Calculated properties

ZnMn3O10 (P-1, #2) was studied in HSE, where its calculated smallest valence-to-conduction band separation at the same k-point equals 3.69 eV.
Within r²SCAN, KBaVO4 (Pnma, #62) is found to have a mean net atomic charge of K from Bader analysis of 0.86 e, a mean net atomic charge of Ba from Bader analysis of 1.64 e, a mean net atomic charge of V from Bader analysis of 2.20 e and a mean net atomic charge of O from Bader analysis of -1.17 e.
Within r²SCAN, a neutral Zr vacancy defect (VZr) in ZrTi2N4 (Cmcm, #63) is found to have a net moment change per monovacancy (ΔM_vac) of 0.00 Bohr magnetons.
Within r²SCAN, MgSO3 (magnesium sulfite) (R-3, #148) is found to have a mean net atomic charge of Mg from Bader analysis of 1.78 e, a mean net atomic charge of S from Bader analysis of 2.63 e and a mean net atomic charge of O from Bader analysis of -1.47 e.
Ti2AlN(0001) [P6_3/mmc] on top of TlBiTe2(0001) [R-3m] was studied in r2SCAN+rVV10, where its shortest interatomic distance across the interface equals 2.71 Å and its interface dipole equals 1.17 eV.
Within r²SCAN, ScZr2Ru3 (P-3m1, #164) is found to have a Vzz(Sc) of 0.05 ×10²¹ V/m², a ηQ(Sc) of 0.00, a magnitude of CQ(Sc) of 0.268 MHz and a frequency of the uppermost Sc NQR line of 0.057 MHz.
Within r²SCAN, delafossite copper indium oxide is found to have a calculated smallest valence-to-conduction band separation at the same k-point of 1.18 eV.
Within OFR2, Cd3S2Se (Cmc2_1, #36) is found to have a calculated band gap of 1.1 eV.
Within HSE, Be3ZnSeTe3 (Pm, #6) (-1% biaxial strain in the (100) plane) is found to have an atomic volume of 22 Å3/atom.
Zr4CoCu (P4/mcc) (compare: mixture) was studied in RPBE, where its GGA-RPBE atomic volume equals 19.31 Å3/atom, its RPBE enthalpy of formation ΔHf at 0 K equals -0.191 eV atom⁻¹ and its highest RPBE on-site magnetic moment equals 0.00 Bohr magnetons.
Ag6MnF12 (R-3, #148) was studied in HSE, where its calculated energy gap for one spin direction equals 3.63 eV.
Within r²SCAN, Sc6Sn2As (P-62m) is found to have a DOS(EF) (with SOC) of 0.86 per eV per atom.
Ba2RuIrGa6 (Fm-3m, #225) was studied in r²SCAN (remark: metallic, and in good metals electrons carry most of the heat), where its ratio of bulk to shear moduli (K/G) equals 1.76, its compressional wave velocity equals 4.51 km/s, its shear-wave speed cs equals 2.57 km/s, its mean sound velocity vm equals 2.85 km/s, its θ_Debye equals 300 K and its κ_min equals 0.67 W/mK.
Within r²SCAN, Ba2CaPdO6 (Fm-3m, #225) is found to have an interband imaginary permittivity ε″ at 3 eV of 0.76 and an interband imaginary permittivity ε″ at 5 eV of 1.4.
Within r²SCAN, LaAgZn2 (Fm-3m, #225) is found to have a reflectance at a wavelength of 450 nm of 54 %, a reflectance at a wavelength of 550 nm of 61 %, a reflectance at a wavelength of 633 nm of 62 % and a reflectance at a wavelength of 650 nm of 62 %.
NASICON-type Ti2(PO4)3 was studied in HSE, where its calculated band gap equals 0.0 eV.
BiRuO4 (P2_1/c, #14) was studied in HSE, where its calculated band gap equals 1.4 eV.
La2Cu2Mg (Immm) (on the lattice of La2Cu2Zn) was studied in GGA-PBEsol, where its mean density of states in a window of roughly ±0.2 eV centred on EF equals 0.878 states/eV per atom.
Ba2MgO3 (P-3m1) was studied in r²SCAN, where its calculated band gap equals 2.5 eV.
Within r2SCAN+U, Ba4MnTa3O12 (Im-3m, #229) is found to have a Vzz(Ba) of -1.49 ×10²¹ V/m², a ηQ(Ba) of 0.00, a magnitude of CQ(Ba) of 8.48 MHz, a frequency of the uppermost Ba NQR line of 4.24 MHz, a Vzz(Mn) of 0.00 ×10²¹ V/m² and a Vzz(Ta) of -42.3 ×10²¹ V/m².
Within optB88-vdW, Sc4GeSe2Te (P2/m, #10) is found to have a mean density of states in a window of roughly ±0.2 eV centred on EF of 0.452 states/eV per atom.
In2S3 (indium(III) sulfide) (P6_1, #169) was studied in r2SCAN+rVV10, where its ratio of bulk to shear moduli (K/G) equals 2.03, its compressional wave velocity equals 3.35 km/s, its shear-wave speed cs equals 1.82 km/s, its mean sound velocity vm equals 2.03 km/s, its θ_Debye equals 205 K and its κ_min equals 0.45 W/mK.
La3CoGa3Ge2 (P-62m) was studied in r²SCAN, where its g(EF) equals 0.38 per eV per atom.
IrNb4S8 (P6_3/mmc, #194) was studied in r²SCAN, where its mean net atomic charge of Ir from Bader analysis equals 0.55 e, its mean net atomic charge of Nb from Bader analysis equals 1.56 e and its mean net atomic charge of S from Bader analysis equals -0.85 e.